First-principles data

DFT-PBEsol run on rhombohedral aluminium trifluoride (AlF3) finished: relative permittivity εr (electronic contribution, averaged over directions) = 1.980, average linear CTE at room temperature = 20.30 ppm/°C, CTE perpendicular to c at room temperature = 29.26 ppm/°C, linear expansion coefficient α∥c at room temperature = 2.395 ppm/°C, average Grüneisen parameter at room temperature = 0.709, heat capacity at room temperature under constant pressure = 75.88 J/(mol K); vs observed: heat capacity = 75.1 J/(mol K) (298 K)